Computed values

formula; symmetry; case; theory; remark; result
Ba2Hf3O8; C2/m, monoclinic; F(O) center, site 8j at 0.09 0.22 0.89; r²SCAN with HSE06 band edges; -; "no. of unpaired electrons for defect charge +1 0.00; no. of unpaired electrons for defect charge 0 1"
Ag2GeTe2S; Cmc2_1, orthorhombic; Vac(S) center; r²SCAN+rVV10 with HSE06 band edges; further charges may be stable; "no. of unpaired electrons for defect charge -1 1; no. of unpaired electrons for defect charge -2 0.00"
Y(SeO3)F; P2_1/m, monoclinic; O(i) center; r²SCAN with HSE06 band edges; -; "no. of unpaired electrons for defect charge 0 0.00; no. of unpaired electrons for defect charge -1 1; no. of unpaired electrons for defect charge -2 0.00"
rhombohedral germanium telluride; -; Ta(Ge) center; r²SCAN+rVV10 with HSE06 band edges; -; "no. of unpaired electrons for defect charge +3 0.00; no. of unpaired electrons for defect charge +2 1; no. of unpaired electrons for defect charge +1 2; no. of unpaired electrons for defect charge 0 3; no. of unpaired electrons for defect charge -1 0.00; no. of unpaired electrons for defect charge -2 1"
ordered CuIn0.5Al0.5S2; I-42m, tetragonal; Cu(In) center; r²SCAN with HSE06 band edges; -; "no. of unpaired electrons for defect charge 0 2; no. of unpaired electrons for defect charge -1 1; no. of unpaired electrons for defect charge -2 0.00"
AlVO4; C2/m; interstitial Al; r²SCAN with HSE06 band edges; -; "no. of unpaired electrons for defect charge +3 0.00; no. of unpaired electrons for defect charge +2 1; no. of unpaired electrons for defect charge +1 2; no. of unpaired electrons for defect charge 0 1"
Rb2Pt(CN)4 (rubidium tetracyanoplatinate); Imma, orthorhombic; Sr(Rb) center, site 4e at 0 0.25 0.72; r²SCAN with HSE06 band edges; further charges may be stable; "no. of unpaired electrons for defect charge +1 0.00; no. of unpaired electrons for defect charge 0 1"
SrSnO3 (strontium stannate); Cmcm, orthorhombic; Vac(Sr) center; r²SCAN with HSE06 band edges; further charges may be stable; "no. of unpaired electrons for defect charge +2 0.00; no. of unpaired electrons for defect charge -1 1; no. of unpaired electrons for defect charge -2 0.00"
AgInP2Se6; P-31c, trigonal; S(Se) center; r²SCAN+rVV10 with HSE06 band edges; -; "no. of unpaired electrons for defect charge +1 1; no. of unpaired electrons for defect charge 0 0.00"
post-aragonite barium carbonate; -; Li(i) center; r²SCAN with HSE06 band edges; further charges may be stable; "no. of unpaired electrons for defect charge +1 0.00; no. of unpaired electrons for defect charge 0 1"
Sc4In2O9; P-3c1, trigonal; Vac(O) center, site 6f at 0.31 0 0.25; r²SCAN with HSE06 band edges; -; "no. of unpaired electrons for defect charge +2 0.00; no. of unpaired electrons for defect charge +1 1; no. of unpaired electrons for defect charge 0 0.00; no. of unpaired electrons for defect charge -1 1; no. of unpaired electrons for defect charge -2 0.00"